manganese cobalt iridium silicide (Mn<sub>4</sub>CoIrSi<sub>2</sub>) (P-4m2) by r²SCAN + spin-orbit coupling -> orbital magnetic moment of iridium with spins along c -0.025 μ_B, orbital moment μ<sub>L</sub> of Ir for spins parallel to the a axis -0.018 μ_B
Mg3Ag12In (P4/mmm) by r2SCAN -> small-sphere absorption in water over the 400–700 nm range 26 μm²/μm³, small-sphere absorption in water over the 700–1350 nm range 0.62 μm²/μm³
scandium sulfide (Sc<sub>2</sub>S<sub>3</sub>) (R-3m) by r²SCAN+rVV10 -> ab-plane hole mass 1.2 mₑ, hole mass parallel to the c-axis 0.48 mₑ
V-Cr-Mn compound V<sub>2</sub>Cr<sub>2</sub>Mn (Cmcm) by r2SCAN -> Fermi-level density of states 0.50 per eV per atom
BAl<sub>3</sub>P<sub>2</sub>As<sub>2</sub> (Cmm2) by GFN1-xTB (tight binding) -> lowest optical phonon frequency at Γ (imaginary shown as negative) 77.64 cm⁻¹
Zr8B5AsN4 (P63/mmc) by r2SCAN -> formation energy -1.38 eV/atom
CoNi2Ga6 (P-3m1) by r2SCAN -> V/N 14.8 A^3/atom
hexagonal Ti<sub>2</sub>AlC (0001)/cubic BeS (100) by r²SCAN+rVV10 (remark: this method failed a lab check: work of separation) -> interface separation energy 2.50 J/m²
SrCa<sub>2</sub>TeO<sub>6</sub> (R-3) by r2SCAN -> n(Te 5s) per atom summed over filled states 0.7, tellurium 5s band centre (filled states only, valence band top at zero) -8.49 eV, n(Te 5p) per atom summed over filled states 1.2, tellurium 5p band centre (filled states only, valence band top at zero) -4.58 eV, n(O 2p) per atom summed over filled states 5.2, oxygen 2p band centre (filled states only, valence band top at zero) -1.66 eV
yttrium hafnium nitride (Y<sub>4</sub>HfN<sub>4</sub>) (R-3m), (10-14) face by r2SCAN -> WF 2.83 eV
MgBe<sub>5</sub>S<sub>2</sub>Te<sub>4</sub> (P3m1), under uniaxial strain of +3% in the [0001] direction by PBEsol -> V/N 21.2 A^3/atom
Ba<sub>2</sub>Ca<sub>2</sub>BiAsO (I4mm) by HSE06 + spin-orbit coupling -> S (undoped, 900 K) -6 uV/K
tungsten nickel carbide (W<sub>3</sub>Ni<sub>3</sub>C) (Fd-3m) by r2SCAN -> d<sub>NN</sub>(W–C) 2.16 angstrom, first-neighbor distance r(Ni–Ni) 2.39 angstrom
C<sub>32</sub>H<sub>20</sub>Br<sub>4</sub>N<sub>6</sub>NiS<sub>4</sub> (P-1) by r²SCAN+rVV10 -> EFG V<sub>zz</sub> (Ni) -15.0 ×10²¹ V/m², asymmetry parameter η of the Ni EFG tensor 0.67, Ni quadrupolar coupling constant C<sub>Q</sub> (absolute value) 58.9 MHz, position of the highest-frequency peak in the nickel NQR spectrum 31.6 MHz
scandium yttrium gallium nitride (Sc<sub>3</sub>Y<sub>2</sub>GaN<sub>6</sub>) (P-6m2) by r2SCAN -> V/N 14.4 A^3/atom
RbTlGeSeS<sub>2</sub> (C2/m) by r²SCAN+rVV10 -> electron effective mass along [010] 0.78 mₑ, m<sub>e</sub>* at 5° from [10−1] 1.1 mₑ, m<sub>e</sub>* at 16° from [101] 2.8 mₑ
magnesium indium molybdenum fluoride (MgInMoF<sub>6</sub>) (P-31c) by r²SCAN+U -> K<sub>0</sub> 38 GPa
barium copper titanium sulfide (BaCuTiS<sub>3</sub>) (Cmcm) by r2SCAN -> bulk-to-shear modulus ratio 1.67, longitudinal speed of sound 5.14 km/s, speed of sound (transverse waves) 2.96 km/s, average speed of sound 3.29 km/s, T<sub>D</sub> 358 K, minimal lattice thermal conductivity (k<sub>min</sub>) 0.82 W/m-K
löllingite (FeAs<sub>2</sub>) by r2SCAN (remark: without LO-TO splitting) -> top zone-centre optical mode 338 cm⁻¹
magnesium zinc aluminum oxide (Mg<sub>14</sub>ZnAlO<sub>16</sub>) (Pmmm) by r2SCAN -> small-sphere absorption in water over the 400–700 nm range 6.8 μm²/μm³, small-sphere absorption in water over the 700–1350 nm range 11 μm²/μm³
Ti5CuZn4 (Pmma) by r2SCAN -> Fermi-level density of states 0.64 per eV per atom
Sc-Pt-Al compound Sc<sub>3</sub>Pt<sub>3</sub>Al<sub>8</sub> (C2/m) by r2SCAN -> elastic modulus c<sub>46</sub> -12.4 GPa
SrYSe2 (R-3m) by r²SCAN+rVV10 -> shear modulus of elasticity 40.6 GPa, Young's modulus 101 GPa, Poisson ratio 0.24, mass density 5.26 g/cc, bulk modulus 65.1 GPa, A<sub>U</sub> 1.4
Mn-Fe-Be compound Mn<sub>2</sub>Fe<sub>3</sub>Be (P6<sub>3</sub>/mmc) by r2SCAN (remark: the magnetic order is undecided) -> highest magnetic moment on any atom 3.68 μ_B, volume magnetization μ<sub>0M</sub> 0.00 T, abs((N_↑ − N_↓)/(N_↑ + N_↓)) at E<sub>F</sub> 0.00 %, energy of the lowest non-ferromagnetic order relative to the ferromagnetic state -36 meV per magnetic atom